First-principles data

At the WC level, LiTaOsPb (space group #216) shows a lowest q = 0 optical phonon frequency ν<sub>opt</sub> (minus sign if imaginary) of 131.6 cm⁻¹.
At the DFT-PBEsol level, Ti<sub>4</sub>MoWC<sub>4</sub> (space group #6) (-0.75% biaxial strain in the (001) plane) shows a lowest q = 0 optical phonon frequency ν<sub>opt</sub> (minus sign if imaginary) of 133.6 cm⁻¹.
According to PET-OMAD-S+D3(BJ) (machine-learned potential), InGaS2 (space group Cm) (remark: doubtful: it relaxed to a cell whose proportions differ from the given one's by over 8%) has a lowest q = 0 optical phonon frequency ν<sub>opt</sub> (minus sign if imaginary) of 68.72 cm⁻¹.
According to hybrid DFT (HSE06), CaLa<sub>2</sub>Te<sub>3</sub> (space group #164) (+3.6% shear strain between [0001] and [1-100]) has a lowest q = 0 optical phonon frequency ν<sub>opt</sub> (minus sign if imaginary) of 68.27 cm⁻¹.
At the DFT-PBEsol level, Sn<sub>2</sub>Si<sub>2</sub>CGe<sub>3</sub> (space group #38) (at 6 GPa) shows a lowest q = 0 optical phonon frequency ν<sub>opt</sub> (minus sign if imaginary) of 24.91 cm⁻¹.
According to PET-OMat-S (machine-learned potential), Mn2Fe4Co (space group R3m) has a lowest q = 0 optical phonon frequency ν<sub>opt</sub> (minus sign if imaginary) of 65.77 cm⁻¹.
At the PET-MAD-S 1.6 (machine-learned potential) level, BaPb<sub>3</sub>S<sub>4</sub> (space group #65) shows a lowest q = 0 optical phonon frequency ν<sub>opt</sub> (minus sign if imaginary) of -76.09 cm⁻¹.
At the DFT (r2SCAN) level, Na<sub>2</sub>CsNbO<sub>4</sub> (space group #121) (on the lattice of Na2TlNbO4) shows a lowest q = 0 optical phonon frequency ν<sub>opt</sub> (minus sign if imaginary) of 90.82 cm⁻¹, a ⟨ε<sub>∞</sub>⟩ of 2.956, a direction-averaged n(0) of 1.719 and a birefringence Δn (n<sub>e</sub> − n<sub>o</sub>) of 0.023.
According to hybrid DFT (HSE06), Cu<sub>3</sub>ZnGa<sub>2</sub> (space group #123) has a lowest q = 0 optical phonon frequency ν<sub>opt</sub> (minus sign if imaginary) of 77.55 cm⁻¹.
According to hybrid DFT (HSE06), Au<sub>5</sub>Al (space group #65) has a lowest q = 0 optical phonon frequency ν<sub>opt</sub> (minus sign if imaginary) of 51.48 cm⁻¹.
At the PET-OMAD-S (machine-learned potential) level, Al<sub>2</sub>SnSe (space group #122) shows a lowest q = 0 optical phonon frequency ν<sub>opt</sub> (minus sign if imaginary) of 57.98 cm⁻¹.
At the DFT-PBEsol level, Nb<sub>4</sub>Co<sub>3</sub>Ir (space group #139) shows a lowest q = 0 optical phonon frequency ν<sub>opt</sub> (minus sign if imaginary) of 57.24 cm⁻¹.
According to hybrid DFT (HSE06), ScSbSe (space group #129) (+4.5% uniaxial strain along [001], other dimensions held) has a lowest q = 0 optical phonon frequency ν<sub>opt</sub> (minus sign if imaginary) of 47.27 cm⁻¹.
At the hybrid DFT (HSE06) level, MgSc<sub>2</sub>Hf (space group #123) shows a lowest q = 0 optical phonon frequency ν<sub>opt</sub> (minus sign if imaginary) of 139.1 cm⁻¹.
At the PET-OMat-S (machine-learned potential) level, Ba<sub>2</sub>N<sub>2</sub>Cl (space group #15) shows a lowest q = 0 optical phonon frequency ν<sub>opt</sub> (minus sign if imaginary) of 63.98 cm⁻¹.
At the hybrid DFT (HSE06) level, Cu2Al3 (space group P-3m1) (+3.6% shear strain between [11-20] and [0001]) shows a lowest q = 0 optical phonon frequency ν<sub>opt</sub> (minus sign if imaginary) of 121.7 cm⁻¹.
At the DFT-PBEsol level, CaN6 (space group Fddd) shows a lowest q = 0 optical phonon frequency ν<sub>opt</sub> (minus sign if imaginary) of 64.62 cm⁻¹, a ⟨ε<sub>∞</sub>⟩ of 3.224 and a direction-averaged n(0) of 1.795.
At the DFT (r2SCAN) level, MoPt2-type VPt<sub>2</sub> (-1% biaxial strain in the (001) plane) shows a lowest q = 0 optical phonon frequency ν<sub>opt</sub> (minus sign if imaginary) of 110.9 cm⁻¹.
At the DFT (r2SCAN) level, ZnGeO<sub>3</sub> (space group #2) shows a lowest q = 0 optical phonon frequency ν<sub>opt</sub> (minus sign if imaginary) of 71.93 cm⁻¹, a ⟨ε<sub>∞</sub>⟩ of 3.118 and a direction-averaged n(0) of 1.766.
Experiment gives unstrained Y2O3 (Ia-3) a thermal conductivity of 13 W/(m K) (ceramic, 298 K, laser flash). Experiment gives unstrained Y2O3 (bixbyite, Ia-3) a thermal conductivity of 13 W/(m K) (300 K). At the DFT (r2SCAN) level, A-type Y<sub>2</sub>O<sub>3</sub> (space group #164) (+2.25% uniaxial strain along [1-100]) shows a lowest q = 0 optical phonon frequency ν<sub>opt</sub> (minus sign if imaginary) of 140.1 cm⁻¹, a lattice thermal conductivity at 300 K, averaged over x, y and z of 5.573 W/m·K, a c-axis component of the lattice thermal conductivity tensor at 300 K of 5.562 W/m·K and an average lattice thermal conductivity of the isotopically pure crystal at 300 K of 5.575 W/m·K.
At the r²SCAN+D3(BJ) level, NaScBi<sub>2</sub>O<sub>6</sub> (space group #146) (+1.5% biaxial strain in the (0001) plane) shows a lowest q = 0 optical phonon frequency ν<sub>opt</sub> (minus sign if imaginary) of 111.2 cm⁻¹.
According to DFT-PBEsol, ScGaAl2N4 (space group Cmmm) (at 8 GPa) has a lowest q = 0 optical phonon frequency ν<sub>opt</sub> (minus sign if imaginary) of 191.8 cm⁻¹, a lattice thermal conductivity at 300 K, averaged over x, y and z of 21.02 W/m·K and an average lattice thermal conductivity of the isotopically pure crystal at 300 K of 21.17 W/m·K.
According to DFT (r2SCAN), TiNiAg (space group #107) has a lowest q = 0 optical phonon frequency ν<sub>opt</sub> (minus sign if imaginary) of 158.6 cm⁻¹.
According to DFT (r2SCAN), CdMnCr<sub>4</sub>Se<sub>8</sub> (space group #216) (on the lattice of MgMnCr4Se8) has a lowest q = 0 optical phonon frequency ν<sub>opt</sub> (minus sign if imaginary) of 82.45 cm⁻¹.
At the hybrid DFT (HSE06) level, zhangpeishanite (BaFCl) (+2.4% shear strain between [001] and [110]) shows a lowest q = 0 optical phonon frequency ν<sub>opt</sub> (minus sign if imaginary) of 79.33 cm⁻¹.
According to rVV10, RhO<sub>2</sub>F<sub>6</sub> (space group #2) (at 2 GPa) has a lowest q = 0 optical phonon frequency ν<sub>opt</sub> (minus sign if imaginary) of 85.68 cm⁻¹.
According to MEAM (force field), Co<sub>3</sub>Cu (space group #123) has a lowest q = 0 optical phonon frequency ν<sub>opt</sub> (minus sign if imaginary) of 131.2 cm⁻¹.
At the PET-OMat-S (machine-learned potential) level, In<sub>5</sub>P<sub>4</sub>Sb (space group #82) shows a lowest q = 0 optical phonon frequency ν<sub>opt</sub> (minus sign if imaginary) of 61.30 cm⁻¹.
According to MACE-MPA-0 (machine-learned potential), SrLaAsS (space group #160) has a lowest q = 0 optical phonon frequency ν<sub>opt</sub> (minus sign if imaginary) of 90.97 cm⁻¹.
According to r²SCAN+D3(BJ), CaHfSi<sub>2</sub>O<sub>7</sub> (space group #5) has a lowest q = 0 optical phonon frequency ν<sub>opt</sub> (minus sign if imaginary) of 77.25 cm⁻¹, a ⟨ε<sub>∞</sub>⟩ of 3.111 and a direction-averaged n(0) of 1.764.
At the r²SCAN+rVV10 level, PtTeBr<sub>2</sub> (space group #11) shows a lowest q = 0 optical phonon frequency ν<sub>opt</sub> (minus sign if imaginary) of 34.71 cm⁻¹.
At the hybrid DFT (HSE06) level, α-SrSiO3 (space group C2/c) (+1.6% biaxial strain in the (100) plane) shows a lowest q = 0 optical phonon frequency ν<sub>opt</sub> (minus sign if imaginary) of 80.84 cm⁻¹.